Mg2Rh2Ge (P4/mbm) by r2SCAN → field gradient Vzz (Ge) 16.8 ×10²¹ V/m², field gradient's asymmetry (Ge) 0.00, quadrupole coupling size (Ge) 79.7 MHz, highest NQR line (Ge) 13.3 MHz